First-principles data

r²SCAN predicts that LaPd$_{15}$Bi$_{4}$ (space group P4/mmm, no. 123) has a total magnetic moment per formula unit of 0.00 μB.
r²SCAN+U gives LaCu3Cr4O12 (space group Im-3) a total magnetic moment per formula unit of 0.00 μB.
PBE0 gives MgTe2O5 (space group Pbcn) a total magnetic moment per formula unit of 0.00 μB.
r²SCAN gives CsLaF$_{4}$ (space group Pnma, no. 62) a total magnetic moment per formula unit of 0.00 μB.
r²SCAN gives Heusler Ni$_{2}$MnIn a total magnetic moment per formula unit of 4.8 μB.
GGA-PBEsol predicts that Fe2MnNi9 (space group Cmmm) (remark: another spin order may be lower) has a total magnetic moment per formula unit of 14.47 μB.
r²SCAN predicts that Cd$_{3}$NpO$_{6}$ (space group R$\bar{3}$, no. 148) has a total magnetic moment per formula unit of 0.00 μB.
r²SCAN gives SrCaTiO$_{4}$ (space group Aem2, no. 39) a total magnetic moment per formula unit of 0.00 μB.
GGA-PBE gives CrMnSb$_{2}$ (space group P$\bar{3}$m1, no. 164) a total magnetic moment per formula unit of 5.71 μB.
r²SCAN gives ScTaO$_{4}$ (space group Cmmm, no. 65) a total magnetic moment per formula unit of 0.00 μB.
rev-vdW-DF2 predicts that CsICl$_{4}$ (space group I4/mcm, no. 140) has a total magnetic moment per formula unit of 0.00 μB.
r²SCAN predicts that Fe3Cu2Au3 (space group P4/mmm) (remark: the magnetic order is undecided) has a total magnetic moment per formula unit of 0.00 μB.
r²SCAN+rVV10 gives Li$_{4}$Pm$_{2}$TlIn (space group P4/mmm, no. 123) (remark: 4f moments left out) a total magnetic moment per formula unit of 0.00 μB.
r²SCAN predicts that InAlSeS$_{2}$ (space group Cc, no. 9) has a total magnetic moment per formula unit of 0.00 μB.
r²SCAN+rVV10 gives PbAu$_{2}$S$_{2}$ (space group P2$_{1}$/c, no. 14) a total magnetic moment per formula unit of 0.00 μB.
r²SCAN gives Tl$_{2}$MnBr$_{4}$Cl$_{2}$ (space group I4/mmm, no. 139) (remark: other calculations of this phase find no net moment) a total magnetic moment per formula unit of 3.00 μB.
r²SCAN predicts that CoTiNi$_{2}$N (space group P4/mmm, no. 123) (remark: doubtful; another spin order may be lower) has a total magnetic moment per formula unit of 0.59 μB.
r²SCAN predicts that Al$_{2}$B$_{5}$ (space group C2/m, no. 12) has a total magnetic moment per formula unit of 0.00 μB.
PBEsol+SOC gives CsNiF$_{3}$ (space group Pm$\bar{3}$m, no. 221) (remark: not the ground state) a total magnetic moment per formula unit of 2.00 μB.
r²SCAN gives ScFeO3 (space group Pnma) (remark: other calculations of this phase find no net moment) a total magnetic moment per formula unit of 5.00 μB.
HSE06+D3 predicts that Ag3CuTeS (space group I213) has a total magnetic moment per formula unit of 0.00 μB.
r²SCAN predicts that WReBe$_{4}$ (space group P6$_{3}$mc, no. 186) has a total magnetic moment per formula unit of 0.00 μB.
r²SCAN+U gives Nd$_{2}$Cu$_{2}$O$_{5}$ (space group Pbam, no. 55) (remark: 4f moments left out) a total magnetic moment per formula unit of 0.00 μB.
rev-vdW-DF2 gives BeBr2 (space group Pbcm) a total magnetic moment per formula unit of 0.00 μB.